Crystal	Space group	System	Method	Result
YbZr(PO4)2	C2, no. 5	-	r2SCAN	total DOS at the Fermi energy calculated with SOC 0.64 per eV per atom
rhombohedral pyrochlore La3Zn2Sb3O14	-	-	r2SCAN	average partial charge on lanthanum by Bader partitioning 2.19 e; average partial charge on zinc by Bader partitioning 1.38 e; average partial charge on antimony by Bader partitioning 3.08 e; average partial charge on oxygen by Bader partitioning -1.33 e
ScNi2B2C	I4/mmm, no. 139	-	r2SCAN	ρλ along the worst axis 10.2 ×10⁻¹⁶ Ω m²
δ-AuSn	P63/mmc	+2.4% biaxial strain in the (0001) plane	PBEsol	softest optical mode frequency at q = 0 (negative if unstable) 41.81 cm⁻¹